Calculated properties

* SrTeO3·H2O (space group P21/c): r2SCAN+rVV10 percent change of axes for 1 percent of volume (a) 0.56, percent change of axes for 1 percent of volume (b) 0.27, percent change of axes for 1 percent of volume (c) 0.19
* Cr3FeO8Zn2 (space group R-3m): r2SCAN+U percent change of axes for 1 percent of volume (a) 0.34, percent change of axes for 1 percent of volume (c) 0.32
* Cu2S2SeSi (space group Imm2): r2SCAN meta-GGA percent change of axes for 1 percent of volume (a) 0.33, percent change of axes for 1 percent of volume (b) 0.32, percent change of axes for 1 percent of volume (c) 0.35
* FeSiTa (space group Pnma): r2SCAN meta-GGA percent change of axes for 1 percent of volume (a) 0.29, percent change of axes for 1 percent of volume (b) 0.30, percent change of axes for 1 percent of volume (c) 0.41